Compound & Symmetry & Case & Theory & Remark & Result \\
\hline
rutile titania & P4₂/mnm, no. 136 & Bᵢ diffusion, q = +3 & HSE06 hybrid DFT & - & migration barrier along [0 0 1] 0.72 eV \\
Fm-3m ZrO2(111) on P63/mmc K3P(0001) & - & - & r2SCAN+rVV10 & - & interface separation energy 0.365 J/m^2; d_min (film–substrate) 2.74 Å; interface dipole barrier 1.11 eV \\
orthorhombic YHfPt₄Si₂ & Amm2, no. 38 & - & r2SCAN meta-GGA & - & number of electrons in occupied 4d states per Y atom 2.3; occupied Y 4d band centre relative to E_F -3.32 eV; number of electrons in occupied 5d states per Hf atom 2.9; occupied Hf 5d band centre relative to E_F -3.16 eV; number of electrons in occupied 5d states per Pt atom 8.9; occupied Pt 5d band centre relative to E_F -4.18 eV \\
hexagonal LaPtSn & P6̄m2, no. 187 & - & PET-MAD-S 1.6 (machine-learned potential) & - & frequency of the lowest Γ-point optical mode (negative values denote imaginary frequencies) 50.56 cm⁻¹ \\
monoclinic MnPSe₄ & C2/m, no. 12 & - & r2SCAN+rVV10 & - & volume 21.3 A^3/atom \\
tetragonal HfMoO₄ & I4₁/amd, no. 141 & - & r2SCAN+U & - & Curie–Weiss temperature 61 K \\
rhombohedral Ce₂Fe₁₂Co₅ & R3̄m, no. 166 & neutral vacant cobalt site (13-fold site), supercell of 38 atoms & DFT (PBEsol) & doubtful & D(E) averaged from about 0.4 eV below to about 0.4 eV above E_F 1.410 states/eV per atom; spin polarization near the Fermi level -26.26 %; total spin magnetic moment of the cell 60.23 μ_B; largest on-site spin moment 2.191 μ_B \\
tetragonal Hf₆MoWCo₄ & I4/mmm, no. 139 & - & PET-OMat-S (machine-learned potential) & - & volume 16.6 A^3/atom \\